First-principles data

With HSE06, we obtain for Hf on the Al site (Hf(Al)) in alpha-Al2O3 (space group #167) (remark: shallow levels aren't counted) a highest stable charge of 1 e.
Calculations on the vacancy-vacancy pair (Vac(C)–Vac(C)) in diamond (C) with HSE06 (remark: shallow levels aren't counted) yield a highest stable charge of 2 e and a lowest stable charge of -2 e.
With HSE06, we obtain for the B-Se pair (B(Si)–Se(Si)) in Si (remark: shallow levels aren't counted) a highest stable charge of 1 e and a lowest stable charge of 0 e.
Calculations on Re on W's site next to a vacancy of Se in 2H-WSe2 (space group P63/mmc) with HSE06 (remark: shallow levels aren't counted) yield a highest stable charge of 1 e and a lowest stable charge of -1 e.
With HSE06, we obtain for the Ca-F pair (Ca(Zr)–F(O)) in m-ZrO2 (remark: the host may rearrange around Ca_Zr–F_O(+1); shallow levels aren't counted) a highest stable charge of 1 e.
Calculations on the vacancy-H pair (Vac(Ga)–H(i)) in GaSb with HSE06 (remark: shallow levels aren't counted) yield a highest stable charge of -1 e and a lowest stable charge of -2 e.
Calculations on the vacancy-vacancy pair (Vac(S)–Vac(W)) in 2H-WS2 with HSE06 (remark: shallow levels aren't counted) yield a highest stable charge of 0 e and a lowest stable charge of -2 e.
With HSE06, we obtain for the C-F pair (C(N)–F(i)) in GaN (remark: C_N–F_i(+1) can rearrange into a lower defect; the host may rearrange around C_N–F_i(+1); C_N–F_i can rearrange into a lower defect; shallow levels aren't counted) a highest stable charge of 1 e.